DFT results

[HSE06] MgCuO2 in #67, -3% uniaxial strain parallel to [010]: minimum optical phonon frequency ω_min at the Γ point (imaginary modes negative) = 144.3 cm^-1
[PBEsol] Cd2SSe in P63mc: minimum optical phonon frequency ω_min at the Γ point (imaginary modes negative) = 27.86 cm^-1, orientation-averaged phonon thermal conductivity at 300 K = 7.169 W/m-K, lattice thermal conductivity perpendicular to the c axis at 300 K = 7.252 W/m-K, κph ∥ c at 300 K = 7.004 W/m-K, mean κ_lat of the monoisotopic crystal at T = 300 K = 7.383 W/m-K